DFT-r2SCAN predicts that a P monovacancy (VP) in cubic indium phosphide in F-43m, #216 has a metastable (3+/2+) defect level above the top of the valence band of 0.11 eV, a metastable (2+/+) defect level above the top of the valence band of -0.20 eV, a metastable (+/0) defect level above the top of the valence band of 0.86 eV and a metastable (0/-) defect level above the top of the valence band of 0.69 eV.

DFT-r2SCAN gives a pair made of a Hf-on-La substitution and a Ge-on-La substitution (HfLa–GeLa) in A-type lanthanum oxide a metastable (2+/+) defect level above the top of the valence band of 3.17 eV.

DFT-r2SCAN predicts that Hf on Si's site next to interstitial Cu in alpha-quartz SiO2 in P3221 (remark: the host may rearrange around Hf_Si–Cu_i(-1)) has a metastable (0/-) defect level above the top of the valence band of 4.09 eV.

DFT-HSE06 predicts that a pair made of an O monovacancy and a Si-on-Sc substitution (VO–SiSc) in cubic scandium oxide in Ia-3, #206 has a metastable (2-/3-) defect level above the top of the valence band of 5.03 eV and a metastable (2-/3-) defect level below the bottom of the conduction band of 0.66 eV.

DFT-r2SCAN predicts that a pair made of a Sc-on-Zr substitution and a Ga-on-Zr substitution (ScZr–GaZr) in monoclinic zirconia in P21/c, #14 has a metastable (-/2-) defect level above the top of the valence band of 0.43 eV.

DFT-HSE06 gives C on Si's site next to interstitial F in diamond cubic Si in Fd-3m a metastable (+/0) defect level above the top of the valence band of 1.01 eV, a metastable (+/0) defect level below the bottom of the conduction band of 0.13 eV, a metastable (0/-) defect level above the top of the valence band of 0.71 eV and a metastable (0/-) defect level below the bottom of the conduction band of 0.43 eV.

DFT-r2SCAN gives a pair made of interstitial N and a Si-on-Al substitution (N_i–Si_Al) in wurtzite aluminum nitride a metastable (0/-) defect level above the top of the valence band of 4.72 eV.